Calculated properties

Within r2SCAN+rVV10, ZrW2S5Se [Cm] is found to have a lowest zone-center optical phonon frequency (negative if imaginary) of 58.52 cm⁻¹.

Within DFT (PBEsol), orthorhombic tantalum tungsten molybdenum arsenide TaWMo2As4 [No. 25] is found to have a lowest zone-center optical phonon frequency (negative if imaginary) of 77.63 cm⁻¹, an electron-phonon coupling strength λ of 0.314 and an electron mean free path λ (300 K) of 6.378 nm.